Simulation summary

r2SCAN meta-GGA gives LiScTl (space group P-6m2, No. 187) a formation enthalpy of -0.3 eV per atom.

the Bethe-Salpeter equation (on r2SCAN's bands) predicts that SrAl4O7 (space group C2/c, No. 15) (gap: G0W0) has a BSE binding energy of the lowest singlet exciton of 0.714 eV, an energy offset ΔE of the lowest optically bright exciton from the lowest singlet state of 0.000 meV, a splitting between the lowest singlet and the first non-dark singlet of 0.000 meV, a total oscillator strength f_tot of the first bright exciton of 0.27 per nm³, an oscillator strength of the first bright exciton along its strongest polarization direction of 0.8 per nm³ and a singlet–triplet exchange splitting of the lowest exciton of 55.9 meV.

r2SCAN meta-GGA gives FeCo2P6 (space group Pnnm, No. 58) a high-frequency dielectric constant of 21.18, a wavenumber of the softest optical phonon of 149 1/cm, a highest zone-centre vibrational frequency including the LO shift of 505 1/cm, a maximum refractive index n over all polarization directions of 4.77 and an average Born effective charge of Co of -4.75 e.

r2SCAN meta-GGA gives HfAl6 (space group Cmmm, No. 65) a r2SCAN electron-phonon resistivity at room temperature in the lowest-resistivity direction of 8.79 micro-ohm cm, a resistivity ratio of the least conductive to the most conductive direction at the r2SCAN level of 1.7, a phonon-limited electrical resistivity at 77 K from the Ziman formula of 1.04 micro-ohm cm, a r2SCAN relative temperature coefficient of the electron-phonon resistivity, d(ln ρ)/dT, at room temperature of 0.397 % per K, a τ_Drude (300 K, r2SCAN) of 13.2 fs and an intraband plasma energy at the r2SCAN level of 6.01 eV.

r2SCAN+rVV10 predicts that RuRh2Zn5 (space group Pnma, No. 62) has a formation enthalpy of -0.3 eV per atom.

DFT (PBEsol) gives TiNb2CN2 (space group P-6m2, No. 187) a N(E) within ~0.2 eV of EF of 0.674 states/eV per atom, a shear modulus (VRH average) of 167.9 GPa, an isotropic Young's modulus in the Voigt–Reuss–Hill (VRH) scheme of 424.0 GPa, an elastic stiffness c11 of 534.4 GPa, an elastic stiffness c12 of 190.8 GPa and an elastic stiffness c13 of 114.7 GPa.

r2SCAN meta-GGA predicts that WH2 (space group Fm-3m) has a V/N of 7 Å^3/atom.

r2SCAN meta-GGA gives KTh2P3 (space group P-3m1, No. 164) a magnetic moment of 0.0 Bohr magnetons per atom.

PBE+U predicts that La3Mn2Fe3O12 (space group R3, No. 146) (remark: the magnetic order is undecided) has a largest atom-resolved magnetic moment of 4.23 μB, a μ0M of 0.15 T and an E(lowest non-FM order) − E(FM) of -126 meV per magnetic atom.

HSE06 hybrid DFT gives Cs2MgSn (space group Cmcm) a calculated bandgap of 0.1 eV.

r2SCAN meta-GGA predicts that TlCuTe (space group Pnma, No. 62) has a high-frequency dielectric constant of 13.17, a frequency of the lowest-lying optic mode at the zone centre of 24 1/cm, a highest zone-centre vibrational frequency including the LO shift of 195 1/cm and a mean polar phonon frequency of 44 1/cm.

PET-OMat-S (machine-learned potential) predicts that rock-salt YS (space group Fm-3m) (+1% uniaxial strain along [110]) has a lowest zone-center optical phonon frequency (negative if imaginary) of 280.2 1/cm.